Calculated properties

TiNiRuRh [No. 47]
functional: r2SCAN
ε2^inter(3 eV): 26
ε2^inter(5 eV): 7.0

InV2Cl6 [No. 162]
functional: r²SCAN+U+rVV10
ε2^inter(0.5 eV): 3.8
ε2^inter(0.75 eV): 11
ε2^inter(1 eV): 5.8
ε2^inter(1.25 eV): 2.3
ε2^inter(1.5 eV): 0.63
ε2^inter(2 eV): 0.03

Hf2MoZn2 [Cmmm]
functional: r2SCAN
ε2^inter(0.5 eV): 36
ε2^inter(0.75 eV): 30
ε2^inter(1 eV): 36
ε2^inter(1.25 eV): 27
ε2^inter(1.5 eV): 17
ε2^inter(2 eV): 12

Y5AgGa4 [No. 123]
functional: r2SCAN
ε2^inter(3 eV): 13
ε2^inter(5 eV): 5.2

Ca2Pd2Bi3 [No. 12]
functional: r²SCAN+rVV10
ε2^inter(0.5 eV): 55
ε2^inter(0.75 eV): 46
ε2^inter(1 eV): 33
ε2^inter(1.25 eV): 27
ε2^inter(1.5 eV): 23
ε2^inter(2 eV): 17

MgPtCuAu [No. 47]
functional: r2SCAN
ε2^inter(0.5 eV): 51
ε2^inter(0.75 eV): 38
ε2^inter(1 eV): 39
ε2^inter(1.25 eV): 37
ε2^inter(1.5 eV): 29
ε2^inter(2 eV): 19

Hf6NbBi2 [P-62m]
functional: r2SCAN
ε2^inter(3 eV): 16
ε2^inter(5 eV): 12

Bi3Te2S [P-3m1]
functional: r²SCAN+rVV10
ε2^inter(0.5 eV): 14
ε2^inter(0.75 eV): 12
ε2^inter(1 eV): 12
ε2^inter(1.25 eV): 11
ε2^inter(1.5 eV): 13
ε2^inter(2 eV): 24

Sc4Ni2RhIn [No. 166]
functional: r2SCAN
ε2^inter(0.5 eV): 196
ε2^inter(0.75 eV): 59
ε2^inter(1 eV): 28
ε2^inter(1.25 eV): 16
ε2^inter(1.5 eV): 10
ε2^inter(2 eV): 12

La2YAl3 [No. 65]
functional: r2SCAN
ε2^inter(3 eV): 14
ε2^inter(5 eV): 4.4

Sr2Pd2In3 [No. 12]
functional: r2SCAN
ε2^inter(0.5 eV): 64
ε2^inter(0.75 eV): 44
ε2^inter(1 eV): 31
ε2^inter(1.25 eV): 22
ε2^inter(1.5 eV): 19
ε2^inter(2 eV): 13

Rh2ZnIn2 [No. 71]
functional: r2SCAN
ε2^inter(0.5 eV): 37
ε2^inter(0.75 eV): 24
ε2^inter(1 eV): 27
ε2^inter(1.25 eV): 20
ε2^inter(1.5 eV): 18
ε2^inter(2 eV): 14

Y2Pd3Ge4 [No. 64]
functional: r2SCAN
ε2^inter(0.5 eV): 84
ε2^inter(0.75 eV): 56
ε2^inter(1 eV): 40
ε2^inter(1.25 eV): 32
ε2^inter(1.5 eV): 26
ε2^inter(2 eV): 19

BaNi2Ge2 [No. 139]
functional: r2SCAN
ε2^inter(0.5 eV): 13
ε2^inter(0.75 eV): 16
ε2^inter(1 eV): 18
ε2^inter(1.25 eV): 26
ε2^inter(1.5 eV): 21
ε2^inter(2 eV): 8.3

Ta2Nb3W [No. 65]
functional: r2SCAN
ε2^inter(0.5 eV): 55
ε2^inter(0.75 eV): 20
ε2^inter(1 eV): 11
ε2^inter(1.25 eV): 10
ε2^inter(1.5 eV): 12
ε2^inter(2 eV): 17

La12MgAl3 [No. 123]
functional: r2SCAN
ε2^inter(0.5 eV): 58
ε2^inter(0.75 eV): 42
ε2^inter(1 eV): 45
ε2^inter(1.25 eV): 41
ε2^inter(1.5 eV): 36
ε2^inter(2 eV): 26